Calculated properties

Er7Au2 (C2/c) by DFT (r2SCAN) (remark: 4f moments left out; the magnetic order is undecided) => total magnetic moment per formula unit 1.05 μB
CePdGa (Pnma) by DFT (r2SCAN) => magnetic moment per formula unit 1.09 μB
CrB-type ZrPt by DFT (r2SCAN) => M_tot per f.u. 0.00 Bohr magnetons
RbCr5S8 (C2/m) by DFT (r2SCAN) => magnetic moment 0.00 μB per formula unit
T′-phase neodymium copper oxide by BEEF-vdW (remark: 4f moments left out) => M_tot per f.u. 0.11 Bohr magnetons
Fe2Co5Zn (I4/mmm) by optPBE-vdW (remark: another spin order may be lower) => magnetic moment 13.01 μB/formula unit
UPTe (I4/mmm) by hybrid DFT (HSE06) (remark: other calculations of this phase find no net moment) => M_tot per f.u. 2.00 Bohr magnetons
post-perovskite calcium iridate by r²SCAN+D4 (remark: in its own antiferromagnetic order) => magnetic moment per formula unit 0.00 μB
Zn3InN3 (Pmn21) by DFT (r2SCAN) => M_tot per f.u. 0.00 Bohr magnetons
CsHgPO4 (I-4) by DFT (PBE) => total magnetization 0.00 μB per formula unit
SrCoZr2N4 (Cmcm) by DFT (r2SCAN) => total magnetization 0.00 μB per formula unit
zinc blende cobalt mononitride by DFT (PBEsol) => net magnetic moment 0.00 μB/formula unit
Pb6Ge4Te5S5 (R3m) by DFT (PBE) => net magnetic moment 0.00 μB/formula unit
SrMnIrAs2 (F222) by optPBE-vdW => total magnetization 0.00 μB per formula unit
BiFe2AlO6 (P4/mmm) by optPBE-vdW (remark: another spin order may be lower) => total spin moment 5.40 μB per formula unit
MnFeCo14 (Cmmm) by DFT (r2SCAN) => magnetic moment 33.05 μB per formula unit
GdNiGa3Ge (I4/mmm) by DFT (r2SCAN) => magnetic moment 0.00 μB/formula unit
half-Heusler TmNiSb by DFT (r2SCAN) (remark: other calculations of this phase find no net moment) => total spin moment per formula unit 1.86 μB
CaAg2 (Imma) by r²SCAN+rVV10 => net magnetic moment 0.00 μB per formula unit
RbH3P2O6 (P-1) by r²SCAN+rVV10 => magnetic moment 0.00 μB per formula unit
MoRu3Co2 (P-6m2) by vdW-DF-C09 (remark: another spin order may be lower) => net moment per formula unit 2.08 μB
Fe5Pt2 (C2/m) by DFT (PBEsol) => total spin moment per formula unit 13.98 μB
LuMnSn (P4/nmm) by DFT (r2SCAN) => total spin moment per formula unit 0.00 μB
CrPS3 (C2/m) by DFT (LDA) (remark: other calculations of this phase find no net moment) => magnetic moment 2.76 μB/formula unit